We ran r2SCAN+rVV10 on RbPbCuS2 [P2/c] and found that its energy above the hull (EAH) is 54 meV/atom, its E_coh per atom is 3.57 eV atom⁻¹, its D_calc is 4.89 g/cc and its heat of formation with spin-orbit effects included is -0.690 eV atom⁻¹.